crystal	space group	theory	wire-grid extinction ratio at 193 nm [dB]	wire-grid transmittance at 193 nm [%]
GaCdTb	P-62m	Meep, on r2SCAN	13.3	28
Fe2NiB	Pnma	Meep, on r2SCAN	17.9	28